With r2SCAN, we obtain for Sr2NiO4 (space group Cmce) a total magnetic moment per formula unit of 0.00 μB.
With r²SCAN+rVV10, we obtain for Te9V2 (space group C2/c) a net moment per formula unit of 0.00 μB.
Calculations on BiGeTe3 (space group P-31m) with r²SCAN+D4 yield a magnetic moment of 0.00 μB per formula unit.
With r²SCAN+rVV10, we obtain for B2N4Sr3 (space group Pm-3m) a net moment per formula unit of 0.00 μB.
With HSE06, we obtain for La2O24P4SSeTa2 (space group P1) a net moment of 0.00 μB/formula unit.
With r2SCAN, we obtain for As3Ca2Ni4Rh (space group P-4m2) a total magnetic moment of 0.00 μB/formula unit.
With PBE, we obtain for lead aluminate (space group Amm2) a magnetic moment of 0.00 μB per formula unit.
With r²SCAN+rVV10, we obtain for In5P3S3 (space group Cm) a net magnetic moment of 0.00 μB/formula unit.
Calculations on HfTiVN3 (space group C2/m) with LDA (VWN) yield a total magnetic moment per formula unit of 0.00 μB.
Calculations on CdLi2Se4Sn (space group I-42m) with r²SCAN+rVV10 yield a net moment of 0.00 μB per formula unit.
Calculations on Ruddlesden-Popper Ca3O7Ti2 with HSEsol yield a net moment of 0.00 μB per formula unit.
Calculations on F6MoZn (space group R-3) with r²SCAN+U (remark: the magnetic order is undecided) yield a magnetic moment of 2.0 μB/formula unit.
Calculations on LaLuS3 (space group Cmcm) with r2SCAN yield a net moment of 0.00 μB per formula unit.
With r2SCAN, we obtain for η-CCo6Mo6 (remark: the magnetic order is undecided) a magnetic moment of 9.52 μB per formula unit.
Calculations on CsCaAl6Si2 (space group P4/mmm) with PBE yield a net moment of 0.00 μB per formula unit.
Calculations on pyrite-type NiS2 (space group Pa-3) with r2SCAN yield a net moment of 0.00 μB/formula unit.